According to DFT-r2SCAN, the (0 1 0) surface plane of Sr2Sn(OH)8 (space group P21/c, No. 14) (top layer H, then O) has a surface energy of 0.43 J/m2. At the r2SCAN+rVV10 level, the (1 2 0) surface plane of FeIr4 (space group I4/m, No. 87) shows a surface energy of 3.37 J/m2. At the DFT-PBEsol level, the (010) surface of La2AlSi (space group Pmc21) (6.1 Å film) shows a surface energy of 1.12 J/m2. According to DFT-r2SCAN, the (1 0 0) surface plane of LiMg5Ti12O30 (space group Amm2, No. 38) has a surface energy of 0.95 J/m2. At the DFT-r2SCAN level, the (0 0 1) surface plane of B19 MoRh (14.3 Å thick film) shows a surface energy of 2.30 J/m2. At the DFT-PBEsol level, the (110) surface of Ba4Mg5Y (space group P4/mmm) (5.8 Å film) shows a surface energy of 0.51 J/m2. At the DFT-r2SCAN level, the (20-21) surface of GdPd2Al3 (space group P6/mmm) shows a surface energy of 1.59 J/m2. At the r2SCAN+rVV10 level, the (1 0 1) surface plane of orthorhombic nickel germanide (nonmagnetic calculation) shows a surface energy of 1.76 J/m2. According to r2SCAN+rVV10, the (1 0 -6) surface plane of PSe (space group P21/c, No. 14) has a surface energy of 0.14 J/m2. According to WC, the (0001) surface plane of MoRu2 (space group P63/mmc, No. 194) (19.6 Å thick film) (remark: doubtful: it includes the strain energy of another functional's geometry) has a surface energy of 2.42 J/m2. At the DFT-r2SCAN level, the (1 0 1) surface plane of MgSn (space group P4/mmm, No. 123) shows a surface energy of 0.46 J/m2. At the DFT-HSE06 level, the (1 0 0) surface plane of Ba2CaB2S6 (space group C2/m, No. 12) (9.9 Å thick film) shows a surface energy of 0.45 J/m2. According to DFT-r2SCAN, the (310) surface of Lu2Nb4Ga3C3 (space group Cmcm) has a surface energy of 1.87 J/m2. At the r2SCAN+rVV10 level, the (001) surface of Ba2AgAu4Sb3 (space group P-4m2) (ending in half a plane of Au over Sb) shows a surface energy of 0.74 J/m2. At the DFT-r2SCAN level, the (0001) surface plane of W35C37 (space group P-6m2, No. 187) shows a surface energy of 2.73 J/m2. At the DFT-r2SCAN level, the (1 0 0) surface plane of milotaite (PdSbSe) (top layer SbSe, then 2 Pd) shows a surface energy of 0.48 J/m2. According to r2SCAN+rVV10, the (010) surface of C32H28CaO14PbS4 (space group C2/m) (ending in 2 O (out of C2O2) over S (out of C2S), 2 H, 2 C (out of C2S), 2 C, 2 H, 2 C (out of C2O2) and 2 C) has a surface energy of 0.20 J/m2. At the r2SCAN+U+rVV10 level, the (0 1 0) surface plane of Li2V4O11 (space group C2/m, No. 12) shows a surface energy of 0.45 J/m2. According to DFT (LDA), the (1 0 0) surface plane of SrO3 (space group Aea2, No. 41) (11.7 Å thick film) (remark: doubtful: it includes the strain energy of another functional's geometry) has a surface energy of 0.60 J/m2. At the PET-MAD-S 1.6 (machine-learned potential) level, the (0 0 1) surface plane of Au8CuIn2 (space group Immm, No. 71) (5.9 Å thick film) shows a surface energy of 0.85 J/m2. According to DFT-r2SCAN, the (3 3 1) surface plane of C15 ZrMo2 (space group Fd-3m, No. 227) has a surface energy of 2.87 J/m2. At the r2SCAN+rVV10 level, the (0 1 0) surface plane of CsAgZrS3 (space group P21/m, No. 11) shows a surface energy of 0.50 J/m2. At the r2SCAN+rVV10 level, the (0 0 1) surface plane of Tl2Te3 (dithallium tritelluride) (space group C2/c, No. 15) (top layer half a layer of Te, then Te and Tl) shows a surface energy of 0.33 J/m2. At the DFT-r2SCAN level, the (1 1 1) surface plane of Mg3Ni2 (space group Cmmm, No. 65) (nonmagnetic calculation) shows a surface energy of 0.89 J/m2.